Simulation summary

Crystal; Space group; Theory; Remark; Result
Sn₂Ge (tin germanide); P-3; r2SCAN meta-GGA; -; "cell volume V 2233 Å³; number of formula units Z 24; volume per atom 31.01 Å³"
GaBP₂; I2₁2₁2₁; PET-OMat-S (machine-learned potential); -; unit cell volume (Z = 8) 504.0 Å³
TaMoN₂ (tantalum molybdenum nitride); P-6m2; PET-OMat-S (machine-learned potential); -; "cell volume V 42.24 Å³; number of formula units Z 1"
V-Fe compound VFe₃; Pm-3m; DFT (PBEsol); doubtful; "cell volume V (Z = 1) 42.92 Å³; volume per atom 10.73 Å³"
Mg5Be2B12; P6/mmm; DFT (PBE); -; "volume of the unit cell 179.0 Å³; number of formula units Z 1; volume per atom 9.420 Å³"
NiO (nickel oxide); R-3m; DFT-LDA; -; "unit cell volume (hexagonal axes, 6 atoms) 50.38 Å³; volume per atom 8.396 Å³"
Ni-Pd-Cu compound Ni₂Pd₆Cu; Fmmm; r2SCAN meta-GGA; -; "unit-cell volume 495.7 Å³; number of formula units Z 4"
double perovskite CrSr₂SbO₆; C2/m; r²SCAN+U; -; "unit cell volume 245.0 Å³; number of formula units Z 2"
TlAuSe (thallium gold selenide); Pmma; optB86b-vdW; -; "unit cell volume (Z = 2) 166.0 Å³; volume per atom 27.67 Å³"
AlSbO₄; Cmmm; SevenNet-l3i5 (machine-learned potential); -; "volume of the unit cell 126.5 Å³; number of atoms in the cell 12"
ZnMn₂CrO₆ (zinc manganese chromium oxide); R3; CHGNet 0.3.0 (machine-learned potential); -; "volume of the conventional unit cell (hexagonal axes, 30 atoms) 313.6 Å³; volume per atom 10.45 Å³"
ordered PbSe₁.₅S₀.₅; Fmm2; DFT (PBEsol); -; "unit cell volume 609.1 Å³; number of atoms in the cell 24"
Zr-V-Bi compound ZrVBi; I4/mmm; DFT (PBEsol); -; "volume of the unit cell 251.3 Å³; number of atoms in the cell 12"
LiOsCl₆ (lithium osmium chloride); R-3; HSE06 hybrid DFT; -; unit cell volume (hexagonal axes, 24 atoms) 572.7 Å³
As2S3; Pnma; optB88-vdW; -; cell volume (20 atoms) 445.9 Å³
Ca₃V₂O₈ (calcium vanadium oxide); C2/m; r²SCAN+rVV10; -; unit cell volume (26 atoms) 329.4 Å³
Fe₂OI₂; I4/mmm; r2SCAN meta-GGA; -; "unit cell volume 243.2 Å³; number of atoms in the cell 10"
ScPt7; Fm-3m; HSE12+SOC; -; "cell volume 492.3 Å³; number of atoms in the cell 32"
Ga2Al2AsSb3; C2; MACE-MPA-0 (machine-learned potential); -; "unit cell volume 450.2 Å³; number of atoms in the cell 16; volume per atom 28.14 Å³"
SrCuScF₆ (strontium copper scandium fluoride); C2/m; r2SCAN meta-GGA; -; "cell volume V 995.0 Å³; number of atoms in the cell 72"
Sr-Au-Ga compound Sr₂AuGa; Amm2; r2SCAN meta-GGA; -; "conventional cell volume 243.1 Å³; number of atoms in the cell 8"
MnSiO₃ clinopyroxene; -; r²SCAN+U; -; cell volume (Z = 8) 460.4 Å³
GaSb (gallium antimonide); I-4m2; SevenNet-l3i5 (machine-learned potential); -; "cell volume 96.63 Å³; number of formula units Z 2; volume per atom 24.16 Å³"
Al₂Li₂SeTe₃; C2; HSE06 hybrid DFT; -; "conventional cell volume 450.3 Å³; number of formula units Z 2"
Ge4S2TeSe; Pm; DFT-LDA; -; "cell volume 174.2 Å³; number of formula units Z 1"
Sc3SeS2; Immm; r2SCAN meta-GGA; -; "unit cell volume 222.8 Å³; number of atoms in the cell 12"
Ga3AlN4; P3m1; PET-MAD-S 1.6 (machine-learned potential); -; conventional cell volume (8 atoms) 89.10 Å³
Al2B3N5; Imm2; DFT (PBEsol); -; "unit cell volume (20 atoms) 151.2 Å³; volume per atom 7.560 Å³"
Hg3ZnCdSeTe4; Cm; DFT (PBE); -; "cell volume 677.4 Å³; number of formula units Z 2"
tetragonal SrC₂; -; vdW-DF-cx; -; "volume of the conventional unit cell 111.5 Å³; number of formula units Z 2"
Tl₈B₂Se₆BrCl; Amm2; r2SCAN meta-GGA; -; "unit cell volume 1121 Å³; number of formula units Z 2"
antifluorite K₂O; Fm-3m; r2SCAN meta-GGA; -; "unit cell volume 257.6 Å³; number of atoms in the cell 12"